According to optB88-vdW, Pb2TeI2 [#166] has a unit cell volume (hexagonal axes) of 618.8 Å³ and a number of formula units Z of 3. According to GGA-PBE, the hafnium ruthenium platinum silicide HfRuPtSi2 [#119] has a volume of the conventional unit cell (10 atoms) of 157.0 Å³.